DFT results

When cubic OsCsF6 (F-43m) is calculated with r2SCAN, the unit cell volume is 763.5 Å³ and the number of formula units Z is 4. When orthorhombic InPd3Hf2 (Cmmm) is calculated with r2SCAN, the unit cell volume (Z = 2) is 217.6 Å³ and the volume per atom is 18.13 Å³.